DFT results

rhombohedral Au<sub>6</sub>Ge<sub>3</sub>Sr<sub>2</sub> (space group R-3c, No. 167) by r²SCAN => net magnetic moment 0.00 μB per formula unit
cubic Mg<sub>24</sub>Te<sub>32</sub>TiZn<sub>7</sub> (space group P-43m, No. 215) by r2SCAN+rVV10 (remark: the magnetic order is undecided) => net magnetic moment 2.00 μB per formula unit
tetragonal Mo<sub>2</sub>Ta<sub>5</sub> (space group I4/mmm, No. 139) by r²SCAN => net magnetic moment 0.00 μB per formula unit
orthorhombic Au<sub>2</sub>COTi (space group Amm2, No. 38) by GGA-PBEsol => net magnetic moment 0.07 μB per formula unit
orthorhombic BV (space group Pnma, No. 62) by GGA-PBE => net magnetic moment 0.00 μB per formula unit
cubic CoSbTh (space group F-43m, No. 216) by GGA-PBE => net magnetic moment 0.00 μB per formula unit
triclinic O<sub>11</sub>Sb<sub>4</sub>Ta<sub>2</sub> (space group P-1, No. 2) by r²SCAN => net magnetic moment 0.00 μB per formula unit
tetragonal BaPRu (space group P4/nmm, No. 129) by r2SCAN+rVV10 => net magnetic moment 0.00 μB per formula unit